Simulation summary

| formula | symmetry | case | theory | remark | result |
|---|---|---|---|---|---|
| SrCu2O2 | I41/amd | O vacancy | r2SCAN with HSE06 band edges | further charges may be stable | number of unpaired electrons (q = +2) 0.00; number of unpaired electrons (q = +1) 1; number of unpaired electrons (q = 0) 0.00; number of unpaired electrons (q = -2) 0.00 |
| ZnSi2 | P63/mmc | - | r2SCAN+D4 | - | formation energy per atom 0.3 eV/atom |
| PtGaTaO6 | P42nm | - | r2SCAN meta-GGA | - | Bader partial charge averaged over Pt sites 1.72 e; Bader partial charge averaged over Ga sites 2.05 e; Bader partial charge averaged over Ta sites 3.06 e; Bader partial charge averaged over O sites -1.14 e |
| Cu2MgTiS4 | I-42m | - | r2SCAN meta-GGA | - | optical permittivity ε_opt 8.83; ionic dielectric constant 2.82; refractive index 2.97; optical anisotropy Δn 0.358; reflectance R (hν < Eg) 0.246; electronic polarizability 27.0 Å³ per formula unit |
| Tl2UZrO6 | Fm-3m | - | r2SCAN with spin–orbit coupling | - | spin splitting of the valence band 0.00 meV; α (VB spin splitting) 0.00 eV Å; spin splitting of the conduction band 0.00 meV; spin-splitting coefficient αCB 0.00 eV Å |
| Hf2ON2 | P21/m | - | r2SCAN with spin–orbit coupling | - | spin splitting of the valence band 0.00 meV; α (VB spin splitting) 0.00 eV Å; spin splitting of the conduction band 0.00 meV; spin-splitting coefficient αCB 0.00 eV Å |
| PmGaTeO6 | P-31c | - | r2SCAN meta-GGA | - | basal-plane hole effective mass 7.0 mₑ; hole eff. mass (c direction) 4.6 mₑ |
| Ca2Ni4CuGe3 | P-4m2 | - | r2SCAN meta-GGA | - | Re(ε) at 633 nm -7.2; imaginary part of the dielectric constant at a wavelength of 633 nm 14 |
| TlSrGaF6 | P312 | - | r2SCAN meta-GGA | - | computed minimum direct band gap 5.52 eV; computed band gap in the presence of spin-orbit coupling 5.17 eV |
| ordered Ba0.5Sr0.5ZnIn | Cm | - | BEEF-vdW | - | DOS near EF (about ±0.4 eV) 0.611 states/eV per atom; ΔH_mix relative to BaZnIn (C2/m) and SrZnIn (C2/m) 5.086 meV per atom |
| AgCuHgSiS4 | I-4 | - | r2SCAN meta-GGA | - | Si 3p PDOS per atom integrated over occupied states 2.2; S 3p PDOS per atom integrated over occupied states 4.8; occupied S 3p band centre relative to the VBM -3.73 eV |
| NbGeC2 | P3m1 | +2% biaxial strain in the (0001) plane, other dimensions held | MACE-MPA-0 (machine-learned potential) | - | total energy per atom referenced to zero strain 11.10 meV per atom; ⟨σ∥⟩ (tension positive) 6.343 GPa |
| Na2BeSe2 | Ibam | - | r2SCAN+rVV10 | - | crystal density 3.42 g/cc; signed distance to the hull of all other phases (positive above) -23 meV per atom; cohesive energy 3.47 eV/atom |
| TiTaAlN | P-6m2 | - | r2SCAN meta-GGA | - | V/N 13 A^3/atom |
| Yb2RuH6 | Fm-3m | - | r2SCAN meta-GGA | may be too low, without LO-TO splitting | upper limit of the phonon spectrum 1777 cm^-1 |
| Ba3Mg2Ag4Zn2 | P-3m1 | - | r2SCAN meta-GGA | - | EFG Vzz (Zn) 6.58 ×10²¹ V/m²; ηQ(Zn) 0.00; magnitude of CQ(Zn) 19.4 MHz; highest NQR transition frequency for Zn 5.82 MHz |
| K2GeF6 | P-3m1 | at 300 K | r2SCAN meta-GGA | - | a-axis phonon thermal conductivity κph 1.2 W/m·K; b-axis lattice thermal conductivity 1.2 W/m·K; κL along c 1.1 W/m·K |
| C2/m Ca3V2O8(100) on Immm LiC(011) | - | - | r2SCAN+rVV10 | - | W_sep 0.756 J m-2; shortest distance across the interface 1.88 Å; interfacial dipole energy 0.235 eV |
| eta-AuSn4 | Ccce | - | r2SCAN meta-GGA | - | elastic compliance constant s11 at T = 0 K 15.9 1/TPa; elastic compliance constant s22 at T = 0 K 19.8 1/TPa; elastic compliance constant s33 at T = 0 K 14.3 1/TPa; elastic compliance constant s12 at T = 0 K -7.42 1/TPa; elastic compliance constant s13 at T = 0 K -3.21 1/TPa; elastic compliance constant s23 at T = 0 K -5.99 1/TPa |
| Gd3Y13O24 | P1 | - | r2SCAN meta-GGA | - | K0 147 GPa |
| SrLaAgSeS2 | Cmcm | - | HSE06 hybrid DFT | - | computed minimum direct band gap 2.75 eV; computed band gap in the presence of spin-orbit coupling 2.57 eV |
| CaPdAg2 | Cmcm | - | r2SCAN meta-GGA | - | imaginary part of the dielectric constant due to interband transitions at 0.5 eV 54; imaginary part of the dielectric constant due to interband transitions at 0.75 eV 41; imaginary part of the dielectric constant due to interband transitions at 1 eV 36; imaginary part of the dielectric constant due to interband transitions at 1.25 eV 21; imaginary part of the dielectric constant due to interband transitions at 1.5 eV 14; imaginary part of the dielectric constant due to interband transitions at 2 eV 8.7 |
| Hf6MnGe2 | P-62m | - | r2SCAN meta-GGA | - | ρλ figure of merit along the worst transport axis 58.3 ×10⁻¹⁶ Ω m²; current spin polarization 27 % |
| C9H8BrN3O | P-1 | - | r2SCAN+rVV10 | - | DOS effective mass md* of the conduction band 8.0 mₑ; effective density of states at the conduction band edge at 300 K 5.7e+20 cm^-3; energy offset of the second conduction band from the first 0.02 eV; hole effective mass 17 mₑ; hole DOS effective mass 13 mₑ; valence-band effective DOS at 300 K 1.1e+21 cm^-3 |